ZnSnTeO6 (P321)
functional: r²SCAN
phonon cut-off frequency ν_max: 795 cm⁻¹
average phonon frequency ⟨ω⟩: 387 cm⁻¹
first-moment Debye temperature: 742 K
largest gap in the vibrational density of states (VDOS): 16 cm⁻¹
zero-point energy correction: 71.9 meV atom⁻¹
heat capacity per unit mass at constant volume and 298 K: 0.404 J/(g K)

zinc monoarsenide (Cm)
functional: r²SCAN
imaginary part of the interband dielectric function at 0.5 eV: 2.1
imaginary part of the interband dielectric function at 0.75 eV: 3.2
imaginary part of the interband dielectric function at 1 eV: 4.1
imaginary part of the interband dielectric function at 1.25 eV: 5.0
imaginary part of the interband dielectric function at 1.5 eV: 6.0
imaginary part of the interband dielectric function at 2 eV: 11

Na3USb3Se8 (R-3m)
functional: r²SCAN+rVV10
closest U–Se contact distance: 2.85 Å
closest Sb–Se contact distance: 2.87 Å
closest Na–Se contact distance: 2.99 Å

elpasolite Cs2KScCl6 (Fm-3m), electrons
functional: HSE06+SOC
thermoelectric power at 300 K and a carrier density of 1e+18 cm⁻³: -744 μV K⁻¹
thermoelectric power at 300 K and a carrier density of 1e+19 cm⁻³: -546 μV K⁻¹
thermoelectric power at 300 K and a carrier density of 1e+20 cm⁻³: -347 μV K⁻¹
thermoelectric power at 300 K and a carrier density of 1e+21 cm⁻³: -148 μV K⁻¹

Ca2LaGeS4Cl3 (Cmc2_1)
functional: r²SCAN
electron effective mass along c: 0.48 m_0
electron effective mass along the a axis: 1.2 m_0
electron effective mass along the b axis: 1.3 m_0

MgZn2BeTe4 (Pc)
functional: r²SCAN
ρ_calc: 4.96 g/cc
E_compound − E_competing phases: 27 meV atom⁻¹
atomisation energy per atom: 2.83 eV/atom

szmikite (MnSO4·H2O)
functional: r²SCAN+U
convex hull distance ΔE_hull: 0.0 meV atom⁻¹
ρ_calc: 2.91 g/cc
experiment: density 2.845 g/cm³ (288 K, specific gravity)

Se0.76Si0.24 glass
functional: r²SCAN+rVV10
remark: a learned potential made the glass; this method failed its lab check; its conductivities tend to be low
κ_AF(300 K): 0.139 W/(m·K)
thermal diffusivity α at 300 K: 0.117 mm²/s

tin dioxide (Pnma)
functional: GGA-PBEsol
frequency of the lowest Γ-point optical mode (negative values denote imaginary frequencies): 31.52 cm⁻¹
orientationally averaged electronic relative permittivity ε_r,∞: 4.224
static refractive index n(0) averaged over directions: 2.055
experiment: SnO2 (P42/mnm): refractive index 2 (mean index); SnO2 (rutile, P42/mnm): electronic permittivity 4

La5Zn2Te (I4/mcm)
functional: r²SCAN
total spin magnetization with SOC: 0.08 μB per formula unit

CrMo3Ru2 (R-3m), -1.2% biaxial strain in the (11-20) plane
functional: r²SCAN
mean atomic volume: 14.4 A^3/atom

melilite-type Sr2MgGe2O7
functional: HSE
calculated energy gap: 5.49 eV

Ni3InTe2 (I4/mmm)
functional: r²SCAN
average Bader volume of Ni: 13.7 Å³
average Bader volume of In: 22.5 Å³
average Bader volume of Te: 26.7 Å³

Rb2NaRhBr6 (P-3m1)
functional: r²SCAN+rVV10
mean atomic volume: 31.3 A^3/atom

AgTeSe3 (C2/m)
functional: r²SCAN+rVV10
Pugh ratio (K/G): 3.71
longitudinal sound velocity: 2.67 km/s
transverse sound velocity: 1.19 km/s
Debye sound velocity v_D: 1.34 km/s
θ_D: 136 K
minimum phonon thermal conductivity: 0.32 W/(m·K)

CsLiPb2Br6 (R3)
functional: r²SCAN+rVV10
occupied Br 4p band center relative to the valence band maximum: -1.83 eV